Calculated properties

tetragonal Br5ClCs2Pa in I4mm
functional: r2SCAN+rVV10
cesium electric field gradient (V_zz): 0.92 ×10²¹ V/m²
Cs quadrupolar asymmetry parameter η_Q: 0.09
absolute value of eQV_zz/h at the cesium nucleus: 0.076 MHz
highest ν_NQR(Cs): 0.016 MHz
chlorine electric field gradient (V_zz): 0.93 ×10²¹ V/m²
Cl quadrupolar asymmetry parameter η_Q: 0.00

Hf7Ru in I4/mmm
functional: r²SCAN
volume: 20.5 Å³/atom

tetragonal BaPtSn2Zn (1 0 0) in P4/nmm, outermost layer BaPtSn2Zn, subsurface BaPtSn2Zn
functional: r²SCAN
displacement of surface barium atoms away from the middle of the slab: 0.02 angstrom
displacement of surface platinum atoms away from the middle of the slab: -0.18 angstrom
displacement of surface zinc atoms away from the middle of the slab: -0.03 angstrom
displacement of surface tin atoms away from the middle of the slab: 0.07 angstrom

rhombohedral Br8CaCd3 in R-3m
functional: r2SCAN+rVV10
volume: 29.6 Å³/atom

TiN(100)/CaMg2As2(0001) stack
functional: r2SCAN+rVV10
remark: this method failed a lab check: work of separation
work of separation W_sep: 0.789 J m-2

Ta3Rh in Pm-3n
functional: r²SCAN
D(E_F): 0.37 per eV per atom

triclinic C20H34N4O4S2 in P-1
functional: HSE06
calculated E_g: 4.16 eV

monoclinic Ni4Sr5Zn in C2/m
functional: r²SCAN
average volume of strontium atoms by Bader partitioning: 31.1 Å³
average volume of nickel atoms by Bader partitioning: 28.0 Å³
average volume of zinc atoms by Bader partitioning: 19.3 Å³

rhombohedral OPt3S5 in R3
functional: LDA
hole eff. mass (directional harmonic avg.): 0.840 m₀

triclinic C14Cl4F6N4 in P-1
functional: r2SCAN+rVV10
electron effective mass at 8° from the a axis: 1.9 m₀
conduction-band effective mass 11° off the ac-plane normal: 12 m₀

monoclinic F4FeTl in C2/c
functional: r2SCAN+U
absolute local spin moment on Fe including SOC: 4.03 μB

trigonal Hf2N2S in P-3m1, at 8 gigapascals
functional: HSEsol
calculated E_g: 1.65 eV

tetragonal Ni2PtSc in P4/mmm
functional: r²SCAN
DOS(E_F) (with SOC): 0.58 per eV per atom
E_coh (SOC): 5.24 eV atom⁻¹

tetragonal CoPdSb in P4/nmm
functional: r²SCAN
R(450 nm): 43 %
R(550 nm): 54 %
R(633 nm): 59 %
R(650 nm): 59 %

rhombohedral BiInMgO6Zn in R3, carriers: electrons
functional: HSE06
remark: or more
minimum same-k energy spacing from the lowest conduction band to the next near the conduction band minimum in HSE06: 3 eV

trigonal silver hydrogen phosphate (Ag2HPO4) in P3112
functional: HSE06
calculated E_g: 2.93 eV

KNaSb2Se4 in P2/c
functional: HSE06
calculated smallest direct band-gap energy E_g,dir: 1.49 eV
calculated band-gap energy (incl. SOC): 1.35 eV

tetragonal potassium niobate (KNbO3) in P4mm
functional: r²SCAN
remark: has imaginary modes
ion-clamped dielectric constant: 5.07
n: 2.25
birefringence δ: 0.220
sub-bandgap reflectance: 0.148
optical polarizability: 8.92 Å³ per formula unit
largest ω_LO among the polar modes: 839 1/cm
measured: KNbO3 (Amm2): electronic permittivity = 4.69, refractive index = 2.33 (at 633 nm); KNbO3 (orthorhombic, Amm2): size of the birefringence = 0.1789 (single crystal, at 532 nm)

hexagonal carbon (C) in P6/mmm
functional: HSE06
calculated E_g: 0.00 eV
measured: C (phase not stated): band gap = 5.48 eV (extrapolated to 0 K)

orthorhombic iodosyl trifluoride (IOF3) in P212121
functional: r2SCAN+rVV10
distance between the nearest iodine and oxygen atoms: 1.80 angstrom
distance between the nearest iodine and fluorine atoms: 1.88 angstrom

tetragonal CaRu2Ta in P4/mmm
functional: r²SCAN
mean Bader charge on calcium atoms: 1.21 e
mean Bader charge on tantalum atoms: 1.33 e
mean Bader charge on ruthenium atoms: -1.27 e

trigonal BaO6RuTe in P312
functional: r²SCAN
Ba phonon band center: 90 1/cm
Ru phonon band center: 255 1/cm
Te phonon band center: 238 1/cm
O phonon band center: 437 1/cm

Rh(001)–TiO2(001) (anatase structure) interface
functional: r2SCAN+rVV10
separation between the metal and substrate slabs: 1.71 angstrom

orthorhombic CoGeTh in Cmcm
functional: r²SCAN
average interband dielectric loss factor ε″ over the 800–2500 nm band: 39